DFT results

Within MVS, Sr2Y2LiAgSe6 (Amm2, orthorhombic) is found to have an electron effective mass of 0.59 m_0.
Within r2SCAN+rVV10, Cs2GeBr5F (I4mm, tetragonal) is found to have an electron effective mass of 0.48 m_0.
Cs3ClF6 (Immm, orthorhombic) was studied in r2SCAN meta-GGA, where its electron effective mass equals 6.60 m_0.
C8H18N4O5 (C2, monoclinic) was studied in r2SCAN+rVV10, where its electron effective mass equals 1.90 m_0.
BiCl (C2/m) was studied in r2SCAN+rVV10, where its electron effective mass equals 0.25 m_0.
Within r2SCAN meta-GGA, Pb2TiSnO6 (P4/mmm, tetragonal) (remark: doubtful) is found to have an electron effective mass of 0.77 m_0.
Within r2SCAN meta-GGA, GdAg2O4 (C2/c, monoclinic) is found to have an electron effective mass of 2.70 m_0.
Within HSE06 hybrid DFT, Zn2Ge2P3Bi (C2) is found to have an electron effective mass of 0.10 m_0.
CeRhAs (Pnma) was studied in r2SCAN meta-GGA, where its electron effective mass equals 8.70 m_0.
LiInS2 (P-4m2) was studied in r2SCAN meta-GGA, where its electron effective mass equals 0.25 m_0.
Within r2SCAN+D3(BJ)-ATM, GaSbSSe3 (P1) is found to have an electron effective mass of 0.77 m_0.
Within r2SCAN+U, Ni(VO)2(PO4)2 (P2_1/c, monoclinic) is found to have an electron effective mass of 7.70 m_0.
Within r2SCAN+rVV10, C12H8N2O5 (C2/c) is found to have an electron effective mass of 3.60 m_0.
Within DFT-LDA, Ag3ScAl2O6 (C2/m, monoclinic) is found to have an electron effective mass of 0.52 m_0.
InWN3 (P2_1/m, monoclinic) was studied in HSE06 hybrid DFT, where its electron effective mass equals 0.81 m_0.
NaLiNpO4 (Imma) was studied in r2SCAN meta-GGA, where its electron effective mass equals 6.10 m_0.
Within r2SCAN+rVV10, Na2PuSbTe4 (P2/m) is found to have an electron effective mass of 11.00 m_0.
Within r2SCAN+rVV10, KLiSnAs2 (C2/m, monoclinic) is found to have an electron effective mass of 0.13 m_0.
Within r2SCAN meta-GGA, Ga2Al4P3As3 (Pm, monoclinic) (-0.5% biaxial strain in the (001) plane) is found to have an electron effective mass of 0.34 m_0.
Ca2VO4 (I-42d, tetragonal) (spins ferromagnetic) was studied in r2SCAN meta-GGA, where its electron effective mass equals 2.10 m_0.
Within r2SCAN+U+rVV10, CsKNi2Cl8 (R-3, rhombohedral) is found to have an electron effective mass of 17.00 m_0.
GaAl3P4 (P-43m) was studied in GLLB-SC, where its electron effective mass equals 0.32 m_0.
Within r2SCAN+rVV10, (NH3OH)C3H2O2N9 (P1) is found to have an electron effective mass of 8.90 m_0.
C4H8BF4LiO (P2_1/c, monoclinic) was studied in r2SCAN+rVV10, where its electron effective mass equals 1.30 m_0.